Calculated properties

With PBEsol, we obtain for Li8SO3 in Pm-3m (remark: doubtful: the cell and its end members may not have kept one structure) a ΔE_mix vs. Fm-3m Li2S and Fm-3m Li2O of 110.6 meV per atom.